Within r²SCAN+rVV10, monoclinic C<sub>22</sub>H<sub>18</sub>O<sub>8</sub>Zn (space group C2) is found to have an E(VB) − E(VB−1) of 0.01 eV.
Cs3RbPd2H4 (space group Amm2) was studied in PBEsol (remark: doubtful), where its m<sub>h</sub>* (harmonic average over directions) equals 0.903 m_e.
Within r²SCAN, the neutral S vacancy (VS) in a sheet of WSTe (36 atoms per supercell) is found to have a conduction band minimum below the vacuum level of 4.1 eV.
Within LDA, triclinic C<sub>18</sub>H<sub>4</sub>F<sub>4</sub>N<sub>4</sub>S<sub>4</sub> (space group P-1) (remark: doubtful) is found to have an electron effective mass m* of 2.83 m_e.
The (0001) surface of AuNbS2 (space group P-6m2) (ending in Au over S) was studied in r²SCAN, where its workfunction equals 5.2 eV.
Interstitial S (S<sub>i</sub>) diffusion in wurtzite ZnO (neutral charge state) was studied in r²SCAN (remark: this method missed its lab check), where its migration barrier in all three dimensions equals 0.77 eV.
N substituting for Si at the MoSi<sub>2</sub>(110)/Si(001) interface (areal density 1.12 × 10¹⁴ cm⁻²) was studied in r²SCAN (remark: another sort of site lies lower; an idealized interface; this method failed its lab check), where its barrier height for electrons (Φ<sub>B</sub>,n) equals 0.60 eV and its hole Schottky barrier height equals 0.18 eV.
trigonal Y<sub>2</sub>CuGa<sub>3</sub> intermetallic (space group P3m1) was studied in r²SCAN, where its superconducting transition temperature for μ* = 0.10 equals 0.00 K and its superconducting transition temperature for μ* = 0.16 equals 0.00 K.
monoclinic NaGd<sub>2</sub>WO<sub>6</sub> (sodium gadolinium tungsten oxide) (space group C2/m) was studied in r²SCAN+U shifted to the HSE06 gap, where its refractive index in the long-wavelength limit equals 2.14, its electronic part of the relative permittivity (ε<sub>el</sub>) equals 4.58, its index of refraction at 589 nm equals 2.24, its long-wavelength Δn equals 0.088, its birefringence (λ = 589 nm) equals 0.103 and its direct-transition absorption onset at α = 1 × 10⁴ cm⁻¹ equals 2.44 eV.
Cu3SiTe4 (space group I-42m) was studied in HSEsol, where its net spin moment equals 0.0 μ_B/atom.
Holes in orthorhombic K<sub>2</sub>NiAs<sub>2</sub> (potassium nickel arsenide) (space group Cmcm) was studied in HSE06+SOC, where its Seebeck coefficient at 900 K and a carrier concentration of 1e+18 cm⁻³ equals 706 μV K⁻¹, its Seebeck coefficient at 900 K and a carrier concentration of 1e+19 cm⁻³ equals 553 μV K⁻¹, its Seebeck coefficient at 900 K and a carrier concentration of 1e+20 cm⁻³ equals 354 μV K⁻¹ and its Seebeck coefficient at 900 K and a carrier concentration of 1e+21 cm⁻³ equals 150 μV K⁻¹.
tetragonal MgRh2CuB (space group P4/mmm) was studied in SevenNet-l3i5 (machine-learned potential), where its mean atomic volume equals 13 Å³ per atom.
cubic Pd<sub>9</sub>S<sub>8</sub> (palladium sulfide) (space group Fm-3m) was studied in LDA, where its mean atomic volume equals 18 Å³ per atom.
A C atom occupying a Bi lattice site (CBi) in cubic antiperovskite BiCa<sub>3</sub>N was studied in r²SCAN with HSE06 band edges, where its zero-phonon line (ZPL) for electron capture at q = 0 equals 0.75 eV, its Franck-Condon shift d<sub>FC</sub> for capture of an electron by a center of charge 0 equals 0.41 eV, its average phonon energy for electron capture in charge state 0 equals 36 meV, its Huang–Rhys factor (lower bound) for electron capture in the 0 charge state equals 11.5 and its classical NMP barrier (e⁻ capture, initial charge state 0) equals 0.07 eV.
tetragonal PrSF (space group P4/nmm) was studied in r²SCAN, where its wavenumber ν̃ of the most intense IR line equals 204 cm-1, its integrated intensity of the strongest infrared absorption band equals 840 km/mol, its total IR intensity equals 1353 km/mol and its highest polar LO phonon frequency equals 405 cm-1.
Within r²SCAN, zinc-blende BeO is found to have an elastic stiffness C11 of 364 GPa, an elastic stiffness C12 of 157 GPa and an elastic stiffness C44 of 227 GPa.